r²SCAN run on (10-10) Hf6CN2 surface in P-31m, Hf2N-terminated, with Hf2C beneath finished: work function Φ = 3.21 eV
r²SCAN run on NaMoN2 in Pbca, (011) surface finished: work function Φ = 2.69 eV
r²SCAN run on Ni3Cu7 intermetallic in C2/m, (110) facet, film thickness 10.2 Å finished: work function Φ = 4.65 eV
optPBE-vdW run on Zr4CoPd intermetallic in P4/mcc, (110) facet, film thickness 9.1 Å finished: work function Φ = 3.44 eV
r2SCAN+rVV10 run on La4GeBiTe2 in P2/m, (111) surface, ending in La over La2GeBiTe2 finished: work function Φ = 3.23 eV
r2SCAN+rVV10 run on Ag4Zn3Al2 intermetallic in P-1, (12-1) facet finished: work function Φ = 4.65 eV
r²SCAN run on (100) C15 CaPt2 surface, terminated by 2 Pt, with Ca beneath finished: work function Φ = 4.54 eV
r²SCAN run on molybdenum nitride (Mo4N3) in P6_3/mmc, (0001) facet finished: work function Φ = 5.86 eV
r²SCAN run on TaIr2Zn intermetallic in I4/mmm, (112) facet finished: work function Φ = 4.78 eV
r²SCAN run on Ca4RhAg in C2/c, (010) surface, ending in 2 Ca over Ag finished: work function Φ = 2.82 eV
r²SCAN run on (001) β1-PdZn surface, Pd-terminated, with Zn beneath finished: work function Φ = 4.79 eV
r²SCAN run on Zr4GaSi in I422, (101) surface, ending in Zr over Ga finished: work function Φ = 3.50 eV
r²SCAN run on Sc2Cu2Zn3 intermetallic in C2/m, (001) facet, terminated by a half layer of Zn, with Sc beneath finished: work function Φ = 3.90 eV
r²SCAN run on (10-12) ScPo surface in P6_3/mmc finished: work function Φ = 3.08 eV
r²SCAN run on cobalt ruthenium phosphide (CoRuP2) in P6_3/mmc, (10-13) facet, NM calculation finished: work function Φ = 4.99 eV
r²SCAN run on HfMoAl6 intermetallic in P4/mmm, (112) facet finished: work function Φ = 4.27 eV
HSE06 run on Y3NiCu2Al3 intermetallic in P-62m, (10-10) facet, film thickness 12.0 Å finished: work function Φ = 2.90 eV
r²SCAN run on VMo2B4 in Immm, (010) surface finished: work function Φ = 4.19 eV
r²SCAN run on (210) alpha-Zr5Si4 surface finished: work function Φ = 3.75 eV
r²SCAN run on SrIr2 intermetallic in Fd-3m, (311) facet, Ir-terminated, with Sr beneath finished: work function Φ = 3.67 eV
r²SCAN run on hafnium zirconium silicide (HfZrSi2) in Amm2, (110) facet finished: work function Φ = 4.18 eV
LDA run on Hf3Ir2CuAl3 intermetallic in P-62m, (10-10) facet, film thickness 6.2 Å finished: work function Φ = 3.99 eV
r²SCAN run on rubidium barium oxide (RbBa3O2) in P2_1/m, (100) facet finished: work function Φ = 2.11 eV
r²SCAN run on Ca2Ni intermetallic in Pnma, (010) facet, film thickness 7.9 Å finished: work function Φ = 2.76 eV
r²SCAN run on (10-11) hexagonal VSi2 surface, terminated by a half layer of Si, with Si beneath finished: work function Φ = 4.72 eV [measured: VSi2 (P6222): work function 3.2 eV (298 K)]
r²SCAN run on cerium tungsten carbide (Ce2WC2) in P4_2/mnm, (001) facet, terminated by 2 Ce, with C beneath finished: work function Φ = 2.82 eV
r²SCAN run on SrCa6Ag2 intermetallic in C2/m, (010) facet, terminated by Ca (out of SrCa6Ag2), with SrCa5Ag2 (out of SrCa6Ag2) and SrCa6Ag2 beneath finished: work function Φ = 2.72 eV
r²SCAN run on indium titanium nitride (InTi4N3) in P6_3/mmc, (0001) facet, In-terminated, with Ti beneath finished: work function Φ = 3.84 eV
r2SCAN+rVV10 run on scandium oxide (Sc5O7) in C2/m, (20-3) facet finished: work function Φ = 3.45 eV
r²SCAN run on VCrMnAl intermetallic in F-43m, (100) facet, VAl-terminated, with CrMn beneath finished: work function Φ = 3.47 eV
r²SCAN run on strontium tin oxide (Sr9Sn3O2) in P-3m1, (10-10) facet, terminated by a half layer of Sr, with SrSnO, 2 Sr and SrSn beneath finished: work function Φ = 2.41 eV
r²SCAN run on Ge3Se4 in C2/m, (20-1) surface, ending in Se over Ge finished: work function Φ = 5.05 eV